* CuInS2 (P3m1): DFT-PBEsol volume of the conventional unit cell 83.09 Å³, number of atoms in the cell 4, volume per atom 20.77 Å³
* filled skutterudite CeFe4P12: MS2 conventional cell volume (34 atoms) 464.8 Å³
* TiW (Cmmm): DFT-PBEsol unit cell volume 62.56 Å³, number of atoms in the cell 4
* PtSi4C4Sn (P3m1): DFT-HSE06 unit-cell volume (10 atoms) 126.2 Å³
* GeBi2Sb2Se7 (P-3m1): r²SCAN+rVV10 volume of the unit cell 324.4 Å³, number of atoms in the cell 12
* Hf2ZrCAs (R3m): DFT-PBEsol cell volume V (hexagonal axes) 259.6 Å³, number of atoms in the cell 15
* YNbO4 (Cmmm): MACE-MPA-0 (machine-learned potential) cell volume 165.2 Å³, number of formula units Z 2
* HfSi (Cmmm): DFT-PBE conventional cell volume 70.71 Å³, number of atoms in the cell 4, volume per atom 17.68 Å³
* LaAgO3 (Ama2): DFT-r2SCAN unit cell volume (Z = 4) 299.5 Å³
* FeGaGe (F-43m): vdW-DF3-opt2 conventional cell volume (12 atoms) 178.0 Å³
* In4NSb3 (Cm): DFT-r2SCAN unit cell volume (16 atoms) 467.7 Å³
* Ca4SnPbTe6 (C2/m): DFT (LDA) conventional cell volume (24 atoms) 740.2 Å³
* Tc3Co (Pmmn): DFT-r2SCAN unit cell volume 105.5 Å³, number of atoms in the cell 8, volume per atom 13.19 Å³
* YZr2N3 (I4/mmm): OFR2 unit cell volume 151.6 Å³, number of formula units Z 2, volume per atom 12.63 Å³
* TiSb2 (C2/m): r²SCAN+rVV10 unit cell volume (Z = 16) 1069 Å³, volume per atom 22.27 Å³
* K4Ba2Sb2O (I4/mmm): DFT-r2SCAN unit-cell volume (18 atoms) 598.7 Å³
* CsScCdI6 (P312): DFT (LDA) unit cell volume (9 atoms) 396.6 Å³
* omega-phase Ti: DFT-PBEsol unit cell volume (3 atoms) 49.42 Å³, volume per atom 16.47 Å³
* MgCoPtIn (P4/mmm): DFT-PBEsol cell volume 241.1 Å³, number of atoms in the cell 16
* Nb6NiPt (Pm-3): DFT-HSE06 volume of the conventional unit cell (8 atoms) 133.2 Å³
* BNI (P2_1/c): rev-vdW-DF2 unit-cell volume (Z = 16) 947.5 Å³
* Si: rSCAN unit cell volume (8 atoms) 161.1 Å³
* ScSbSTe2 (Imm2): DFT-PBEsol cell volume V (Z = 4) 569.5 Å³, volume per atom 28.47 Å³
* In5AlSb6 (R3): DFT-PBEsol cell volume (hexagonal axes, 36 atoms) 1210 Å³